First-principles data

Cl2CsI (#166); r2SCAN and r2SCAN+rVV10; static permittivity 7.0
AlP (P42/mnm), -1.5% biaxial strain in the (100) plane; LDA; static permittivity 10.4 [expt.: unstrained AlP (zincblende, F-43m): static permittivity = 9.8]
La2O6W (#159); r2SCANh; static permittivity 36.5
AgBr2Cl4Fr2Sb (#139); PBEsol; static permittivity 13.5
BaAu2O2 (I41/amd); r2SCAN; static permittivity 18.8
Cu2AlGaO4 (P2/m), 1 + 1 superlattice; PBEsol; static permittivity 10.1
CFLaO3 (#189); PBEsol; static permittivity 14.1
GeSe2Zn (#156); r2SCAN and r2SCAN+rVV10; static permittivity 23.6